DFT results

Cs2SeO3 (P321, no. 150) by PBEsol (remark: without LO-TO splitting) => maximum zone-center phonon frequency (no LO-TO splitting) 790 cm^-1
SrRuS3 (Pnma, no. 62) by MACE-MPA-0 (machine-learned potential) (remark: without LO-TO splitting) => maximum zone-center phonon frequency (no LO-TO splitting) 334 cm^-1
InCrO3 (Pnma, no. 62) by r²SCAN+U (remark: without LO-TO splitting) => maximum zone-center phonon frequency (no LO-TO splitting) 690 cm^-1
MoAl (Pmma, no. 51) by HSE06 (remark: without LO-TO splitting) => maximum zone-center phonon frequency (no LO-TO splitting) 372 cm^-1
CdGa4P4Se (R3m), +1% uniaxial strain along [0001] by PBEsol (remark: without LO-TO splitting) => maximum zone-center phonon frequency (no LO-TO splitting) 363 cm^-1
SrCrTeO6 (P-31c) by r2SCAN (remark: without LO-TO splitting) => maximum zone-center phonon frequency (no LO-TO splitting) 734 cm^-1
TcAgF6 (R-3, no. 148) by r2SCAN (remark: without LO-TO splitting) => maximum zone-center phonon frequency (no LO-TO splitting) 619 cm^-1
Sc2MgSe4 (R3m, no. 160) by SevenNet-l3i5 (machine-learned potential) (remark: without LO-TO splitting) => maximum zone-center phonon frequency (no LO-TO splitting) 287 cm^-1
ZnSnS3 (R-3, no. 148) by PBEsol (remark: without LO-TO splitting) => maximum zone-center phonon frequency (no LO-TO splitting) 352 cm^-1
SrOBr (C2/m) by LDA (remark: doubtful: it relaxed to a cell whose proportions differ from the given one's by over 8%; without LO-TO splitting) => maximum zone-center phonon frequency (no LO-TO splitting) 871 cm^-1
NiSiSe3 (C2/m, no. 12) by r²SCAN+rVV10 (remark: without LO-TO splitting) => maximum zone-center phonon frequency (no LO-TO splitting) 476 cm^-1
TaIr2Cu (P4/mmm, no. 123) by PBEsol (remark: without LO-TO splitting) => maximum zone-center phonon frequency (no LO-TO splitting) 207 cm^-1
MgCs2SiTeSe3 (Cm, no. 8) by PBEsol (remark: without LO-TO splitting) => maximum zone-center phonon frequency (no LO-TO splitting) 397 cm^-1
Ta3Cr (P4/mmm) by HISS (remark: without LO-TO splitting) => maximum zone-center phonon frequency (no LO-TO splitting) 290 cm^-1
Ca2Cu2AsSb (P-6m2), -1.2% biaxial strain in the (10-10) plane by r2SCAN (remark: without LO-TO splitting) => maximum zone-center phonon frequency (no LO-TO splitting) 243 cm^-1
Sr2PbO4 (I4/mmm, no. 139) by PBEsol (remark: without LO-TO splitting) => maximum zone-center phonon frequency (no LO-TO splitting) 631 cm^-1
WCu2 (I4/mmm) by PET-OMat-S (machine-learned potential) (remark: without LO-TO splitting) => maximum zone-center phonon frequency (no LO-TO splitting) 225 cm^-1
AlNbO4 (Cmmm, no. 65) by PBEsol (remark: without LO-TO splitting) => maximum zone-center phonon frequency (no LO-TO splitting) 819 cm^-1
Ti2CuPdGa2 (P-6m2) by PBEsol (remark: without LO-TO splitting) => maximum zone-center phonon frequency (no LO-TO splitting) 302 cm^-1
TaF4 (I4/mmm, no. 139) by rVV10 (remark: without LO-TO splitting) => maximum zone-center phonon frequency (no LO-TO splitting) 582 cm^-1
Zn3InGaSe6 (R3m) by PBEsol (remark: without LO-TO splitting) => maximum zone-center phonon frequency (no LO-TO splitting) 259 cm^-1
Ta5WRu4 (P4/mmm, no. 123) by PET-OMat-S (machine-learned potential) (remark: without LO-TO splitting) => maximum zone-center phonon frequency (no LO-TO splitting) 196 cm^-1
Ta6C5 (C2/m, no. 12), (001) in-plane biaxial strain of +2% by SevenNet-l3i5 (machine-learned potential) (remark: without LO-TO splitting) => maximum zone-center phonon frequency (no LO-TO splitting) 695 cm^-1
Co2Pt2IrAl (P4mm, no. 99), keeping the Co2Pt2NiAl lattice by MACE-MPA-0 (machine-learned potential) (remark: without LO-TO splitting) => maximum zone-center phonon frequency (no LO-TO splitting) 323 cm^-1